Simulation summary

CuNi12Sb3 [P4/mmm] / r²SCAN / unit cell volume 193.8 Å³ / number of atoms in the cell 16 / volume per atom 12.11 Å³
ordered Ge0.5Si0.5O2 [Ima2] / MACE-MPA-0 (machine-learned potential) / unit cell volume 503.3 Å³ / number of atoms in the cell 24
2H-WSe2 / LDA / cell volume (6 atoms) 118.5 Å³
SnZrPb2O6 [P4/mmm] / r²SCAN / unit cell volume (Z = 1) 138.8 Å³
AlY2InN4 [I-4] / r²SCAN / unit cell volume 244.5 Å³ / number of formula units Z 2
Zn2MgO3 [P-4m2] / r²SCAN / unit-cell volume (12 atoms) 141.8 Å³
Ga8Te2Se3S3 [Cm] / PET-OMat-S+D3(BJ) (machine-learned potential) / cell volume V 794.0 Å³ / number of formula units Z 2
Zn2SbMn3O8 [R-3m] / HSE06 (remark: not the ground state) / conventional cell volume (hexagonal axes) 488.8 Å³ / number of formula units Z 3
PaNaF6 [P4_2/m] / r²SCAN+rVV10 / unit cell volume (16 atoms) 217.8 Å³
Zn2Pb2SSe3 [Pm] / r²SCAN (remark: doubtful: it relaxed to a cell whose proportions differ from the given one's by over 8%) / unit cell volume 206.2 Å³ / number of formula units Z 1 / volume per atom 25.78 Å³
Ca2AsCl [I4_1/amd] / r²SCAN+rVV10 / unit-cell volume 411.8 Å³ / number of formula units Z 4 / volume per atom 25.74 Å³
NaSbSe2 [R-3m] / r²SCAN / volume of the unit cell (hexagonal axes) 310.1 Å³ / number of formula units Z 3
Bi4Ni4Ti3 [I-42m] / SevenNet-0+D3(BJ) (machine-learned potential) / conventional cell volume 425.6 Å³ / number of formula units Z 2
TiHfO2 [R-3m] / PBEsol / unit cell volume (hexagonal axes) 125.5 Å³ / number of formula units Z 3
AlBe3Ta2 [P6_3/mmc] / r²SCAN / unit-cell volume 149.9 Å³ / number of atoms in the cell 12
Ti2LaKO6 [P4/mmm] / PBEsol / unit cell volume (Z = 1) 117.9 Å³
KLiTlSb [R3m] / PBEsol+D3(BJ) / conventional cell volume (hexagonal axes) 349.1 Å³ / number of atoms in the cell 12 / volume per atom 29.09 Å³
AlCO3F [P-6] / r²SCAN / volume of the unit cell (Z = 1) 74.46 Å³
RaBaSrPbTe4 [Pmma] / r²SCAN+rVV10 / unit cell volume (16 atoms) 645.4 Å³
VZrS2Se2 [P-6m2] / r²SCAN+D3(BJ) / unit cell volume (6 atoms) 128.0 Å³
BaAu4Sn12 [Im-3] / r²SCAN / conventional cell volume 903.4 Å³ / number of formula units Z 2 / volume per atom 26.57 Å³
ZnCdMgSe3 [Imm2] / r²SCAN / unit cell volume 309.5 Å³ / number of formula units Z 2 / volume per atom 25.79 Å³
Sn3Ge7Pb2 [Cm] / rev-vdW-DF2 / volume of the unit cell 727.4 Å³ / number of formula units Z 2
Pt3FeB4 [Cm] / PBEsol / cell volume V (16 atoms) 160.7 Å³
Ga3InN4 [P3m1] / PBE / unit-cell volume 205.0 Å³ / number of formula units Z 2 / volume per atom 12.81 Å³
CdCl2 [P4_2/mnm] / HSE06 / unit-cell volume (Z = 2) 155.1 Å³ / volume per atom 25.86 Å³
Pb5NiHo [Cm] / r²SCAN / cell volume V 3773 Å³ / number of atoms in the cell 140
ZnNi2Sc2 [Immm] / r²SCAN / unit cell volume 157.0 Å³ / number of atoms in the cell 10
C8H6MoO3 [P2_1/c] / r²SCAN+rVV10 / unit cell volume (Z = 4) 818.6 Å³ / volume per atom 11.37 Å³
Li2TaNbO6 [R3] / PET-OMat-S+D3(BJ) (machine-learned potential) / unit cell volume (hexagonal axes, 30 atoms) 318.8 Å³
Be4ZnS5 [I-4] / r²SCAN / cell volume (Z = 2) 307.0 Å³
AlY2ScN4 [I-4] / r²SCAN / cell volume 240.7 Å³ / number of formula units Z 2 / volume per atom 15.04 Å³